Computed values

Task: estimate the r2SCAN+rVV10 result for MgSb₄Te₇ (P3̄m1).
Answer: phonon mean-free-path at a normalised accumulated thermal conductivity of 0.5 at 300 K (Peierls–Boltzmann equation, r²SCAN) 10.8 nm, average lattice thermal conductivity κL at 300 K without isotope scattering (Boltzmann transport equation, r2SCAN) 1.26 W/mK, relative weight of four-phonon processes in the scattering of heat-conducting phonons at 300 K (r2SCAN Boltzmann transport) 8.7 % and phonon thermal conductivity κph in the direction where it is highest, from the Boltzmann equation with r2SCAN at 300 K 1.66 W/mK